At the DFT-r2SCAN level, Hg3Tl3S (P21/m) shows a unit-cell volume of 406.6 Å³, a number of atoms in the cell of 14 and a volume per atom of 29.04 Å³.
At the DFT-PBEsol level, blue gold (AuIn2) shows a unit-cell volume (Z = 4) of 280.4 Å³ and a volume per atom of 23.37 Å³.
At the PET-OMat-S (machine-learned potential) level, SrMnRuP2 (I-4m2) (remark: not the ground state) shows a volume of the conventional unit cell of 180.8 Å³, a number of formula units Z of 2 and a volume per atom of 18.08 Å³.
According to DFT-r2SCAN, Zr2CAs (P63/mmc) has a unit-cell volume of 132.0 Å³ and a number of atoms in the cell of 8.
At the DFT-PBEsol level, L12 MnNi3 shows a cell volume of 43.04 Å³, a number of atoms in the cell of 4 and a volume per atom of 10.76 Å³.
At the MACE-MPA-0 (machine-learned potential) level, trigonal AuAlSe2 (P3m1, #156) shows a unit-cell volume of 102.1 Å³ and a number of formula units Z of 1.
At the r2SCAN+rVV10 level, C3Sb5As (C2/m) shows a unit cell volume (108 atoms) of 2454 Å³.
At the DFT-r2SCAN level, Ta2Mn3Ni (R-3m) shows a unit cell volume (hexagonal axes) of 229.6 Å³ and a number of atoms in the cell of 18.
According to r2SCAN+rVV10, rhombohedral PbAl2GeO6 (R-3, #148) has a cell volume (hexagonal axes, Z = 6) of 711.6 Å³ and a volume per atom of 11.86 Å³.
At the MACE-MPA-0 (machine-learned potential) level, tetragonal MnFeCo2 (P4/mmm, #123) shows a volume of the conventional unit cell of 46.90 Å³, a number of formula units Z of 1 and a volume per atom of 11.73 Å³.
According to DFT-r2SCAN, orthorhombic LiCuAl2S4 (Cmc21, #36) has a unit cell volume (32 atoms) of 606.1 Å³.
According to r2SCAN-L, RuPdNi2 (P4/mmm) (remark: doubtful: a missing or small moment may come from starting with too little spin, or none) has a volume of the unit cell of 50.56 Å³, a number of formula units Z of 1 and a volume per atom of 12.64 Å³.
According to DFT-r2SCAN, rhombohedral ScHfAsTe (R3m, #160) has a unit-cell volume (hexagonal axes, Z = 3) of 264.7 Å³ and a volume per atom of 22.06 Å³.
At the DFT (LDA) level, hexagonal SnGe3Br8 (P-6m2, #187) shows a unit cell volume of 365.1 Å³ and a number of formula units Z of 1.
At the DFT-r2SCAN level, tetragonal manganese gallium selenide (MnGa2Se4) (I-4, #82) shows a cell volume of 352.5 Å³ and a number of formula units Z of 2.
According to DFT-r2SCAN, orthorhombic Nb2Ge (Pnma, #62) has a conventional cell volume (Z = 4) of 205.6 Å³ and a volume per atom of 17.13 Å³.
According to DFT-r2SCAN, monoclinic AgCd2InSe4 (Cm, #8) has a conventional cell volume (Z = 2) of 456.7 Å³ and a volume per atom of 28.54 Å³.
At the DFT-HSE06 level, orthorhombic Ta2Au3 (Fmmm, #69) shows a unit cell volume (20 atoms) of 347.2 Å³.
According to DFT-r2SCAN, orthorhombic Ag2V3SeS6 (Amm2, #38) has a cell volume (Z = 2) of 423.8 Å³ and a volume per atom of 17.66 Å³.
According to rigid-ion Morse (force field), MgGeO3 (R32) has a volume of the conventional unit cell (hexagonal axes) of 293.8 Å³ and a number of atoms in the cell of 30.
At the DFT-r2SCAN level, trigonal Cs6K6Ge8Ta6Si4O45 (P3, #143) shows a unit cell volume of 1196 Å³ and a number of atoms in the cell of 75.
At the PET-MAD-S 1.6 (machine-learned potential) level, GeSb2Se4 (I-4m2) shows a unit cell volume of 368.0 Å³ and a number of atoms in the cell of 14.
At the MACE-MPA-0 (machine-learned potential) level, cubic AcOH (F-43m, #216) shows a cell volume V (12 atoms) of 206.8 Å³.
At the r2SCAN+D3(BJ) level, monoclinic silver(II) oxide (AgO) (C2/m, #12) shows a cell volume (Z = 4) of 103.7 Å³.
According to EAM (force field), tetragonal NiPtCo6 (P4/nmm, #129) has a unit cell volume (Z = 2) of 183.5 Å³.
At the r2SCAN+rVV10 level, orthorhombic YCo2Ni2Sn (Cmmm, #65) shows a cell volume of 184.4 Å³ and a number of atoms in the cell of 12.
At the DFT-r2SCAN level, rhombohedral MgNi4Ga3 (R-3m, #166) shows a cell volume (hexagonal axes) of 294.2 Å³ and a number of formula units Z of 3.
At the DFT (LDA) level, TaAu5 (C2/m) shows a conventional cell volume of 201.4 Å³ and a number of atoms in the cell of 12.
At the DFT-r2SCAN level, orthorhombic CrFeB (Pnma, #62) shows a unit-cell volume (Z = 4) of 111.5 Å³.
According to r2SCAN+D3(BJ), Sb7PS12 (Pm) has a conventional cell volume (Z = 1) of 480.0 Å³.
According to DFT-r2SCAN, WRu2Be (Fm-3m) has a unit cell volume of 210.1 Å³ and a number of atoms in the cell of 16.
At the EAM (force field) level, CoAgAl (P3m1) shows a unit-cell volume (3 atoms) of 44.80 Å³.